Task: estimate the DFT-PBEsol result for ordered Ti3ZnAl0.5In1.5 (No. 107).
Answer: lowest optical phonon at the zone centre (negative if imaginary) 87.26 cm⁻¹